Calculated properties

| Formula | Space group | Method | ε′(633 nm) | Optical dielectric constant (imaginary part, 633 nm) |
|---|---|---|---|---|
| ScMgPdAl | F-43m | r²SCAN | -1.3 | 26 |
| Ni$_{2}$Te$_{3}$Se | C2/m | r2SCAN+rVV10 | -11 | 23 |
| NbV5W6 | Immm | r²SCAN | -0.17 | 25 |
| Sr$_{2}$Pt$_{4}$GeSi$_{3}$ | P-4m2 | r²SCAN | -12 | 13 |
| Sc$_{5}$PS$_{4}$ | Immm | r²SCAN | -2.5 | 2.2 |
| Ba$_{3}$(CN$_{2}$)$_{2}$ | Immm | r²SCAN | -1.9 | 8.6 |
| SrGaF$_{6}$ (strontium gallium fluoride) | R-3m | r²SCAN | 0.75 | 0.22 |
| AgAu$_{6}$Bi intermetallic | P4/mmm | r²SCAN | -17 | 16 |
| SrAg$_{2}$Au$_{10}$ intermetallic | Fmmm | r²SCAN | -12 | 9.0 |
| SrNi3 | R-3m | r²SCAN | -2.9 | 13 |
| Pd$_{8}$B$_{2}$As | C2/m | r²SCAN | -0.66 | 16 |
| Pd$_{2}$TaGa intermetallic | P4/mmm | r²SCAN | -5.5 | 14 |